Simulation summary

r2SCAN gives the (100) surface of ScCoSi in Pnma (ending in Sc over Co) an outward displacement of the outermost Sc atoms relative to the slab centre of -0.20 Å.
r2SCAN+rVV10 predicts that SrPrCuSe3 in Pnma has a distance between the nearest copper and selenium atoms of 2.45 Å, a distance between the nearest praseodymium and selenium atoms of 2.93 Å and a distance between the nearest strontium and selenium atoms of 3.13 Å.
PET-OMat-S (machine-learned potential) gives SnGe6Se3S2Te2 in Imm2 a highest zone-center phonon frequency of the computed cell of 246.3 cm-1.
r2SCAN+U shifted to the HSE06 gap gives FeNaRb2O4 in C2, monoclinic a calculated absorption onset energy minus bandgap of 0.10 eV, an absorption threshold for vertical transitions at α = 10 μm⁻¹ of 2.84 eV, a coefficient of direct absorption for 589 nm light of 0.00 per μm and a photovoltaic efficiency limit of a 0.5 μm film from direct optical transitions of 8.4 %.
r2SCAN predicts that Ba5Si2N6 in C2/m has a hole mass 13° off [10−1] of 0.85 m_e, a hole effective mass along [010] of 2.5 m_e and a hole mass 24° off [101] of 3.2 m_e.
r2SCAN+U predicts that Ni4ZnO5 in C2/m, monoclinic has an energy above hull (E_hull) of 25 meV/atom and a theoretical density of 6.81 g cm⁻³.
r2SCAN gives AgSrAs in P63/mmc, hexagonal an average vibrational frequency of the strontium atoms of 104 cm-1, an average vibrational frequency of the silver atoms of 95 cm-1 and an average vibrational frequency of the arsenic atoms of 137 cm-1.
r2SCAN gives Cr2W3 in P4/mmm, tetragonal an electronic density of states near the Fermi level (within about 0.2 eV) of 0.496 states/eV per atom.